First-principles data

Compound	Space group	Theory	Result
Mn3Ni20P6	No. 225	r²SCAN	volume of the unit cell 1315 Å³; number of atoms in the cell 116
Nb6Mn6ZnGaSi4	No. 143	r²SCAN	unit cell volume 269.1 Å³; number of atoms in the cell 18
LaPtIn3	No. 107	HSE06	cell volume (10 atoms) 249.1 Å³; volume per atom 24.91 Å³
RuCu3	No. 139	r²SCAN	unit cell volume (8 atoms) 97.02 Å³
TiMoTaSe6	No. 156	LDA	cell volume V 176.4 Å³; number of atoms in the cell 9
Ge9Se2	No. 164	r2SCAN+rVV10	cell volume V 257.4 Å³; number of atoms in the cell 11; volume per atom 23.40 Å³
LuSc2InN4	No. 123	PBEsol	unit-cell volume 96.64 Å³; number of formula units Z 1
CsMo2I2Br5	I-42d	r2SCAN+U+rVV10	unit cell volume (40 atoms) 1322 Å³
CrIr3Rh2	No. 38	MACE-MPA-0 (machine-learned potential)	unit cell volume 166.3 Å³; number of formula units Z 2; volume per atom 13.86 Å³
TmAuSn	F-43m	MACE-MPA-0 (machine-learned potential)	unit cell volume 296.9 Å³; number of formula units Z 4
PNbSe4	No. 65	PBE	unit cell volume (Z = 2) 282.9 Å³; volume per atom 23.57 Å³
InAlO2	P63/mmc	LAK	unit-cell volume (8 atoms) 96.14 Å³; volume per atom 12.02 Å³
Zr12In2SnBi	No. 202	PET-MAD-S 1.6 (machine-learned potential)	conventional cell volume 1454 Å³; number of formula units Z 4
GaAlSb2	No. 160	PET-OMAD-S (machine-learned potential)	unit cell volume (hexagonal axes) 346.0 Å³; number of formula units Z 3
2H-CuAlO2	No. 194	PBEsol	unit-cell volume (Z = 2) 79.24 Å³
AgCuSc2Se4	No. 121	HSE06	unit cell volume (16 atoms) 418.2 Å³; volume per atom 26.14 Å³
NiAu5Sn6	No. 148	r2SCAN+rVV10	volume of the conventional unit cell (hexagonal axes) 774.3 Å³; number of atoms in the cell 36
Ti4TaN4	No. 87	LDA	cell volume V 183.8 Å³; number of atoms in the cell 18; volume per atom 10.21 Å³
BaSrFe2O6	No. 123	PET-OMat-S (machine-learned potential)	cell volume 124.7 Å³; number of formula units Z 1
3R-CaGe2	R-3m	r²SCAN	unit cell volume (hexagonal axes) 215.2 Å³; number of atoms in the cell 9
Ti5Co11	P4mm	PBEsol	conventional cell volume (16 atoms) 184.0 Å³; volume per atom 11.50 Å³
YRh2NiB	No. 123	LDA	unit-cell volume 66.77 Å³; number of formula units Z 1
LiLa2O3H	No. 71	PBEsol	unit cell volume (Z = 2) 168.9 Å³
CsW2O6	R3m	r²SCAN	volume of the unit cell (hexagonal axes, 108 atoms) 1658 Å³